Computed values

- ScAsSe$_2$S (Pnma): r²SCAN+rVV10 total magnetic moment per atom 0.00 μ_B/atom
- MgHg$_3$S$_4$ (P$\bar{4}$3m), La$_\text{Hg}$: HSE06 (+1/0) thermodynamic transition level above the valence band edge 1.37 eV, (+1/0) thermodynamic transition level below the conduction band edge 0.00 eV